At the DFT-LDA level, SnC (P63mc) shows a cell volume V of 127.1 Å³ and a number of atoms in the cell of 8. According to r²SCAN+rVV10, rhombohedral Bi2Te3 (R-3m, No. 166) has a cell volume V (hexagonal axes) of 528.1 Å³ and a number of formula units Z of 3. At the PET-OMat-S (machine-learned potential) level, K2PdH2 (I4/mmm) shows a cell volume V of 213.4 Å³ and a number of formula units Z of 2. At the r2SCAN meta-GGA level, monoclinic AuPt2Se6 (C2/m, No. 12) shows a cell volume V of 392.9 Å³, a number of formula units Z of 2 and a volume per atom of 21.83 Å³. According to PET-OMat-S (machine-learned potential), tetragonal GaPtRhHf (I-4m2, No. 119) has a cell volume V (8 atoms) of 128.3 Å³ and a volume per atom of 16.03 Å³. According to revPBE+D3, BaNiF4 (Cmc21) has a cell volume V (24 atoms) of 366.0 Å³. According to r²SCAN+rVV10, monoclinic Be2GeSiAs4 (C2, No. 5) has a cell volume V (32 atoms) of 613.8 Å³. According to MACE-MPA-0 (machine-learned potential), cubic Al12Mo (Im-3, No. 204) has a cell volume V of 427.3 Å³ and a number of formula units Z of 2.